Computed values

CoAu2Sn4 (#12) was studied in r²SCAN, where its magnetic moment equals 0.69 μB per formula unit.
Within r²SCAN, BaCo2Ge2O7 (#63) is found to have a total magnetization of 0.00 μB per formula unit.
Fe4Ni5 (#139) was studied in HSE, where its magnetic moment equals 16.42 μB/formula unit.
Rh3Ir2 (#11) was studied in r²SCAN, where its magnetic moment per formula unit equals 0.00 μB.
Within r²SCAN, Ba3Zr2O7 (I4/mmm) is found to have a net magnetic moment of 0.00 μB/formula unit.
Within LDA, MnFeHfSi2 (#119) (remark: another spin order may be lower) is found to have a magnetic moment of 2.76 μB/formula unit.
Within r²SCAN, Fe2PtNi (#25) (remark: another spin order may be lower) is found to have a magnetic moment per formula unit of 7.27 μB.
Within r²SCAN, GdAl (Pbcm) is found to have a total spin moment of 7.7 μB/formula unit.
Mn4Ni5 (#139) was studied in GAM (remark: not the ground state), where its total magnetic moment equals 16.80 μB/formula unit.
Within r²SCAN, BaLa5Ir3 (C2/m) (remark: the magnetic order is undecided) is found to have a total spin moment of 0.02 μB/formula unit.
Ag2IrGa (#10) was studied in r²SCAN, where its net magnetic moment equals 0.00 μB/formula unit.
W2VN3 (Immm) was studied in rSCAN (remark: not the ground state), where its total magnetization equals 2.12 μB per formula unit.
MoCu3 (#221) was studied in GGA-PBEsol (remark: not the ground state), where its net moment per formula unit equals 1.41 μB.
Within r2SCAN+rVV10, HgSn4Se4 (#12) is found to have a net magnetic moment of 0.00 μB per formula unit.
Within r²SCAN, MgMn4Ge3 (#65) is found to have a total spin moment of 0.00 μB/formula unit.
MnSeO5 (#15) was studied in GGA-PBEsol (remark: other calculations of this phase find no net moment), where its total magnetic moment equals 2.80 μB per formula unit.
Within optB86b-vdW, NbMn2 Laves phase (remark: in its own antiferromagnetic order) is found to have a total spin moment per formula unit of 0.00 μB.
Cd2Pt3O8 (#186) was studied in r²SCAN, where its magnetic moment per formula unit equals 0.00 μB.
Within r²SCAN, LiSrGaN2 (P21/c) is found to have a magnetic moment of 0.00 μB/formula unit.
Within r2SCAN+rVV10, Cs2SiSe3 (C2/m) is found to have a total spin moment of 0.00 μB per formula unit.
Within PBE+U, Eu3B2Se6 (#15) (remark: another spin order may be lower) is found to have a total spin moment of 21.00 μB per formula unit.
La12PdBi6Se5 (#12) was studied in r2SCAN+rVV10, where its total magnetization per formula unit equals 0.00 Bohr magnetons.
orthorhombic AgTaO3 was studied in r²SCAN, where its net moment per formula unit equals 0.00 μB.
Within GGA-PBE, ZrWSi (#139) is found to have a magnetic moment per formula unit of 0.00 μB.